DFT results

Crystal, Symmetry, Functional, Result
2H-ZnS, -, PET-OMat-S (machine-learned potential), unit cell volume 80.90 Å³; number of formula units Z 2; volume per atom 20.23 Å³
Nb2Hf3O10, #139, PET-MAD-S 1.6 (machine-learned potential), conventional cell volume (30 atoms) 316.8 Å³; volume per atom 10.56 Å³
In2LiNaTe2, #164, DFT-PBE, unit cell volume 181.1 Å³; number of formula units Z 1
Rh2Ta9B8, #71, DFT-PBE, unit cell volume (Z = 2) 457.5 Å³